With r2SCAN, we obtain for Ti2Zr2Mg3 (Cmmm, no. 65) a conventional cell volume of 299.9 Å³ and a number of atoms in the cell of 14.

With r2SCAN+U, we obtain for MoPuO6 (P2_1/c, no. 14) a conventional cell volume (32 atoms) of 544.0 Å³.

Calculations on In2ScBN4 (P3m1, no. 156) with PBEsol yield a conventional cell volume of 103.3 Å³ and a number of atoms in the cell of 8.

Calculations on elpasolite FeNaCs2Cl6 with MS2 yield a conventional cell volume of 1111 Å³ and a number of atoms in the cell of 40.

With r2SCAN, we obtain for OsReHf2 (Fm-3m, no. 225) a conventional cell volume (Z = 4) of 274.9 Å³.

With PET-OMAD-S (machine-learned potential), we obtain for SnTl2Cl6 (Fm-3m, no. 225) a conventional cell volume (Z = 4) of 964.8 Å³.

With HSE06+D3, we obtain for BiTlS2 (R-3m, no. 166) a conventional cell volume (hexagonal axes, 12 atoms) of 310.1 Å³.

Calculations on L10 AuCu (P4/mmm) with r2SCAN yield a conventional cell volume (Z = 1) of 29.03 Å³.

With HSE06, we obtain for KGaSiS4 (C2) a conventional cell volume of 1095 Å³, a number of formula units Z of 6 and a volume per atom of 26.06 Å³.

Calculations on InV2Nb (P4/mmm, no. 123) with LDA yield a conventional cell volume (4 atoms) of 63.05 Å³.

With r2SCAN+rVV10, we obtain for NaCaO2H (Cmcm, no. 63) a conventional cell volume (20 atoms) of 231.0 Å³ and a volume per atom of 11.55 Å³.

With r2SCAN, we obtain for TaTiSb (I4/mmm, no. 139) a conventional cell volume (Z = 4) of 233.3 Å³.

Calculations on CsSbS2 (C2/c, no. 15) with r2SCAN yield a conventional cell volume of 594.7 Å³, a number of atoms in the cell of 16 and a volume per atom of 37.17 Å³.

With PET-MAD-S 1.6 (machine-learned potential), we obtain for InIr (C2/m, no. 12) a conventional cell volume (Z = 10) of 365.4 Å³.

Calculations on RhTl2K3O6 (C2/m, no. 12) with r2SCAN yield a conventional cell volume (24 atoms) of 354.0 Å³ and a volume per atom of 14.75 Å³.

With r2SCAN, we obtain for HfRh2As2 (P-3m1) a conventional cell volume (5 atoms) of 85.68 Å³ and a volume per atom of 17.14 Å³.

Calculations on Ir2Cu3Al3 (P-6m2) with PBE yield a conventional cell volume (8 atoms) of 118.6 Å³.

With PET-OMat-S (machine-learned potential), we obtain for Fe2V2O7 (C2/c) a conventional cell volume (Z = 4) of 636.3 Å³.

With EAM (force field), we obtain for PtAgCu2 (P4/mmm) (remark: doubtful: it relaxed to a cell whose proportions differ from the given one's by over 8%) a conventional cell volume of 54.65 Å³ and a number of atoms in the cell of 4.

Calculations on CaCrO4 (I41/a) with r2SCAN yield a conventional cell volume (24 atoms) of 295.4 Å³.

With AM05, we obtain for TaScSr2O6 (I4/m, no. 87) a conventional cell volume of 260.5 Å³ and a number of formula units Z of 2.

With r2SCAN, we obtain for Sc3Mg2Zr2 (Cmmm) a conventional cell volume (Z = 2) of 333.2 Å³ and a volume per atom of 23.80 Å³.

Calculations on Al2PbO4 (P6_322, no. 182) with B1WC yield a conventional cell volume (Z = 2) of 194.4 Å³.

Calculations on Li2GeS3 (Cmc21) with r2SCAN yield a conventional cell volume (Z = 4) of 490.8 Å³.

With HSE06, we obtain for In3PdSr2 (Cm, no. 8) a conventional cell volume (12 atoms) of 335.6 Å³.

With PBEsol, we obtain for CdHg3Bi4As4 (P3m1) a conventional cell volume of 313.3 Å³ and a number of formula units Z of 1.

Calculations on calcite-type CdCO3 with PBE yield a conventional cell volume (hexagonal axes) of 358.9 Å³ and a number of formula units Z of 6.

Calculations on YZrIr4 (F-43m) with r2SCAN yield a conventional cell volume of 415.2 Å³, a number of atoms in the cell of 24 and a volume per atom of 17.30 Å³.

Calculations on CoMoNb2 (P4/mmm, no. 123) with SevenNet-l3i5 (machine-learned potential) yield a conventional cell volume of 64.24 Å³, a number of formula units Z of 1 and a volume per atom of 16.06 Å³.

Calculations on TaS2 (R-3m, no. 166) with SCAN+rVV10 yield a conventional cell volume (hexagonal axes) of 177.9 Å³ and a number of formula units Z of 3.

With WC, we obtain for HP3-SiS2 a conventional cell volume (12 atoms) of 259.5 Å³.

With r2SCAN, we obtain for In3PtLa (Fmm2, no. 42) a conventional cell volume of 497.4 Å³ and a number of atoms in the cell of 20.